First-principles data

Sc2InAlN4 in P4mm
functional: DFT (PBEsol)
unit cell volume: 87.38 Å³
number of formula units Z: 1

In2GeO2 in I4/mmm
functional: DFT (PBEsol)
volume of the unit cell: 158.8 Å³
number of formula units Z: 2
volume per atom: 15.88 Å³

IrRuRh3NiAl6 in Fmmm
functional: r2SCAN meta-GGA
unit cell volume: 1250 Å³
number of formula units Z: 8
volume per atom: 13.02 Å³

Cs2InSb in P21/m
functional: r2SCAN meta-GGA
conventional cell volume: 397.5 Å³
number of formula units Z: 2
volume per atom: 49.69 Å³

Al2SbAs in I-42d
functional: r²SCAN+rVV10
unit cell volume: 412.2 Å³
number of formula units Z: 4
volume per atom: 25.76 Å³

Ag2CuAsS4 in I-42m
functional: DFT (PBEsol)
conventional cell volume: 325.1 Å³
number of formula units Z: 2

antifluorite potassium selenide
functional: DFT-LDA
unit cell volume (Z = 4): 415.5 Å³

Ba2SnTiO6 (barium tin titanium oxide) in P4/mmm
functional: CHGNet 0.3.0 (machine-learned potential)
conventional cell volume: 139.3 Å³
number of formula units Z: 1

IrPdB in Fdd2
functional: r2SCAN meta-GGA
volume of the unit cell (48 atoms): 594.7 Å³
volume per atom: 12.39 Å³

ZrCr3N4 in Cmmm
functional: DFT (PBE)
remark: not the ground state
cell volume (16 atoms): 157.5 Å³

1T-germanium(IV) sulfide in P-3m1
functional: r²SCAN+rVV10
unit cell volume (Z = 1): 59.46 Å³

Rb2ZrSe6 (rubidium zirconium selenide) in P3
functional: r²SCAN+rVV10
cell volume: 258.7 Å³
number of formula units Z: 1

Nb3As2 in P4/m
functional: DFT (PBEsol)
conventional cell volume (Z = 4): 336.0 Å³
volume per atom: 16.80 Å³

Ga4AlAs3Sb2 in R3m
functional: HSE06 hybrid DFT
volume of the conventional unit cell (hexagonal axes): 758.4 Å³
number of formula units Z: 3

Ta-Au-Zn compound TaAu3Zn2 in P4/mmm
functional: DFT (PBEsol)
conventional cell volume: 95.40 Å³
number of formula units Z: 1

MnSi2B2O8 in P-3c1
functional: r²SCAN+U
unit cell volume (26 atoms): 262.3 Å³

SiGe in P-4m2
functional: MACE-MPA-0 (machine-learned potential)
cell volume V: 173.7 Å³
number of formula units Z: 4

lanthanum oxysulfate in I-42m
functional: r2SCAN meta-GGA
unit-cell volume: 267.5 Å³
number of formula units Z: 2
volume per atom: 14.86 Å³

antifluorite rubidium monoxide in Fm-3m
functional: r²SCAN+D3
cell volume V: 300.6 Å³
number of formula units Z: 4
volume per atom: 25.05 Å³

Pb3HfTi2O9 in P4mm
functional: DFT (PBE)
remark: doubtful: it relaxed to a cell whose proportions differ from the given one's by over 8%
unit cell volume (15 atoms): 210.2 Å³
volume per atom: 14.01 Å³

AgInSiSe4 in I-4
functional: MS2
unit cell volume: 358.9 Å³
number of atoms in the cell: 14
volume per atom: 25.63 Å³

LiRuS3 (lithium ruthenium sulfide) in R-3
functional: vdW-DF3-opt2
volume of the unit cell (hexagonal axes): 506.8 Å³
number of formula units Z: 6
volume per atom: 16.89 Å³

Pt-Ag compound Pt2Ag3 in R-3m
functional: HSE06 hybrid DFT
cell volume V (hexagonal axes): 244.0 Å³
number of formula units Z: 3
volume per atom: 16.26 Å³

RbLu2F7 (rubidium lutetium fluoride) in P-31c
functional: r2SCAN meta-GGA
unit cell volume: 329.6 Å³
number of atoms in the cell: 20

TaPd3 in Pm-3m
functional: DFT (PBEsol)
unit cell volume (4 atoms): 60.06 Å³

Sm-Pt-Sn compound SmPtSn in Pnma
functional: r2SCAN meta-GGA
volume of the unit cell (Z = 4): 271.6 Å³

NbIr3 in Pm-3m
functional: PET-OMAD-S (machine-learned potential)
volume of the unit cell (Z = 1): 58.57 Å³

Mg3CdS4 in P-43m
functional: DFT (PBEsol)
cell volume V: 184.4 Å³
number of formula units Z: 1
volume per atom: 23.05 Å³

NaBaAgSiO4 in P-421m
functional: r2SCAN meta-GGA
volume of the conventional unit cell (16 atoms): 229.9 Å³

silver(I,III) oxide in R-3
functional: r2SCAN meta-GGA
unit-cell volume (hexagonal axes): 626.4 Å³
number of atoms in the cell: 48
volume per atom: 13.05 Å³

aluminium titanate in Cc
functional: r2SCAN meta-GGA
unit cell volume: 298.2 Å³
number of formula units Z: 4

lithium nitride in P6/mmm
functional: r2SCAN meta-GGA
unit cell volume (Z = 1): 43.52 Å³
volume per atom: 10.88 Å³